Calculated properties

formula  symmetry  functional  result
cubic ZnCo₂Ga  Fm3̄m, cubic  GGA-PBEsol  unit cell volume (Z = 4) 181.3 Å³
trigonal NiZnInSb  P3m1, trigonal  GGA-PBE  unit cell volume 79.21 Å³; number of atoms in the cell 4
CoNiAgSb4  C2/m  GGA-PBEsol  unit-cell volume (Z = 4) 560.1 Å³
CsCl-type YAg  -  r²SCAN  conventional cell volume 47.74 Å³; number of formula units Z 1